copper gallium oxide CuGa₅O₈ in F-43m, magnesium at an interstitial site; r²SCAN (remark: with one Ga atom pushed out of its site, with the framework broken); Mg–host binding energy for a single guest atom: -0.25 eV
strontium platinum oxide Sr₂Pt₃O₉ in I23; r²SCAN; B_0: 72 GPa